[r2SCAN+rVV10] Rb-struvite (RbMgPO4·6H2O): average Rb Bader charge = 0.90 e, average Mg Bader charge = 1.78 e, average H Bader charge = 0.64 e, average P Bader charge = 3.86 e, average O Bader charge = -1.43 e
[DFT (r2SCAN)] HfPd5Zn in P4/mmm: average Hf Bader charge = 1.87 e, average Pd Bader charge = -0.46 e, average Zn Bader charge = 0.42 e
[DFT (r2SCAN)] Tb4Si3S12 in P21/c: average Tb Bader charge = 2.00 e, average Si Bader charge = 2.73 e, average S Bader charge = -1.35 e
[DFT (r2SCAN)] DyCo2B2 in I4/mmm: average Dy Bader charge = 1.67 e, average Co Bader charge = -0.21 e, average B Bader charge = -0.62 e
[DFT (r2SCAN)] Hf3TiIr12 in P4/mmm: average Hf Bader charge = 1.90 e, average Ti Bader charge = 1.64 e, average Ir Bader charge = -0.61 e
[DFT (r2SCAN)] NiIr2 in I4/mmm: average Ni Bader charge = 0.28 e, average Ir Bader charge = -0.14 e
[DFT (r2SCAN)] Tm3Ir3Ga8 in Immm: average Tm Bader charge = 1.64 e, average Ir Bader charge = -1.30 e, average Ga Bader charge = -0.13 e
[DFT (r2SCAN)] YZrAu4Zn2 in P4/mmm: average Y Bader charge = 1.80 e, average Zr Bader charge = 1.81 e, average Au Bader charge = -1.07 e, average Zn Bader charge = 0.34 e
[DFT (r2SCAN)] ordered Rb0.5Na0.5F in P4/nmm: average Rb Bader charge = 0.89 e, average Na Bader charge = 0.88 e, average F Bader charge = -0.89 e
[r2SCAN+U] Na2NiPtO4 in P2/m: average Na Bader charge = 0.87 e, average Ni Bader charge = 1.27 e, average Pt Bader charge = 1.51 e, average O Bader charge = -1.13 e
[DFT (r2SCAN)] Ti2VGa in P4/mmm: average Ti Bader charge = 0.89 e, average V Bader charge = -0.53 e, average Ga Bader charge = -1.25 e
[DFT (r2SCAN)] MnRu5Ir6 in Cmmm: average Mn Bader charge = 0.93 e, average Ru Bader charge = 0.24 e, average Ir Bader charge = -0.35 e
[DFT (r2SCAN)] Mo3Te4 in R-3: average Mo Bader charge = 0.58 e, average Te Bader charge = -0.44 e
[DFT (r2SCAN)] Hf2PdPtSn2 in Pm: average Hf Bader charge = 1.76 e, average Pd Bader charge = -1.54 e, average Pt Bader charge = -1.99 e, average Sn Bader charge = 0.00 e
[r2SCAN+rVV10] Cs3Ca2I7 in I4/mmm: average Cs Bader charge = 0.85 e, average Ca Bader charge = 1.51 e, average I Bader charge = -0.80 e
[DFT (r2SCAN)] CaPdZnAl in R3m: average Ca Bader charge = 1.42 e, average Pd Bader charge = -2.15 e, average Zn Bader charge = -0.55 e, average Al Bader charge = 1.28 e